RhS8Sb3 (space group R-3m, No. 166) by PBEsol+DMFT => electronic heat capacity coefficient γ 13.02 mJ/(mol K²)
Al3PdSn2Y3 (space group P-62m, No. 189) by DFT (r2SCAN) => energy above hull 31 meV/atom, cohesive energy 4.53 eV/atom, states at Fermi level 0.43 per eV per atom, unenhanced Sommerfeld coefficient 9.18 mJ/(mol K²), density 5.80 g/cm³, formation energy with spin-orbit coupling -0.776 eV/atom
Ba5Br5P (space group C2/m, No. 12) by r2SCAN+rVV10 => energy above hull 56 meV/atom, cohesive energy 4.03 eV/atom, states at Fermi level 0.41 per eV per atom, unenhanced Sommerfeld coefficient 10.8 mJ/(mol K²), density 4.46 g/cm³
Y2FeGa6 (space group Fm-3m) by DFT (r2SCAN) => energy above hull 23 meV/atom, cohesive energy 3.86 eV/atom, states at Fermi level 0.32 per eV per atom, unenhanced Sommerfeld coefficient 6.75 mJ/(mol K²), density 6.66 g/cm³
Co5Cr6Fe (space group Immm, No. 71) by PBEsol+DMFT => electronic heat capacity coefficient γ 309.8 mJ/(mol K²)
Y3IrNi2Al3 (space group P-62m), on the lattice of Y3IrPd2Al3 by PBEsol+DMFT => electronic heat capacity coefficient γ 15.759 mJ/(mol K²)
corundum-type vanadium sesquioxide (V2O3) by PBEsol+DMFT => electronic heat capacity coefficient γ 77.25 mJ/(mol K²)
Ag2FeO8RbV2 (space group P-3, No. 147) by r2SCAN+U => vibrational entropy (50 K) 42 J/(mol K), vibrational entropy (100 K) 119 J/(mol K), vibrational entropy (200 K) 252 J/(mol K), vibrational entropy (298 K) 353 J/(mol K), vibrational entropy (600 K) 564 J/(mol K), vibrational entropy (1000 K) 735 J/(mol K)
InCoS2 (space group R-3m), on the lattice of AuCoS2 by PBEsol+DMFT => electronic heat capacity coefficient γ 2.880 mJ/(mol K²)
AgLaMg4 (space group Pmma, No. 51) by DFT (r2SCAN) => energy above hull 18 meV/atom, cohesive energy 2.44 eV/atom, states at Fermi level 0.56 per eV per atom, unenhanced Sommerfeld coefficient 7.92 mJ/(mol K²), density 3.84 g/cm³
Be2SeTe (space group I-42d) by DFT (r2SCAN) => lowest optical phonon at the zone centre (negative if imaginary) 116.7 cm⁻¹, mean linear thermal expansion coefficient at 300 K 7.373 10⁻⁶/K, mean Grüneisen parameter at 300 K 0.895, heat capacity at constant pressure at 300 K 81.88 J/(mol K), entropy at 298.15 K 95.92 J/(mol K)
HfPd14Cu (space group P4/mmm) by DFT (r2SCAN) => energy above hull 20 meV/atom, cohesive energy 4.48 eV/atom, states at Fermi level 1.03 per eV per atom, unenhanced Sommerfeld coefficient 38.7 mJ/(mol K²), density 11.99 g/cm³, formation energy with spin-orbit coupling -0.250 eV/atom